Simulation summary

crystal; space group; theory; result
Ba₂PdAg₃Bi₄; #115; r2SCAN+rVV10; formation energy -0.50 eV/atom
1L-antimonene/1L-InSe; -; HSE06 with r2SCAN's spin-orbit shift; "computed lower sheet's gap 2.39 eV; computed upper sheet's gap 1.47 eV"
NaYI₄; #10; r2SCAN+rVV10; "nearest neighbours (Y–I) 2.99 Å; nearest neighbours (Na–I) 3.14 Å"
C8H16CuN8Ni; P-1; r2SCAN+rVV10 shifted to the HSE06 gap; "refractive index at long wavelengths 1.67; electronic permittivity 2.79; refractive index at 589 nm 1.70; birefringence at long wavelengths 0.149; birefringence at 589 nm 0.157; Abbe number 40"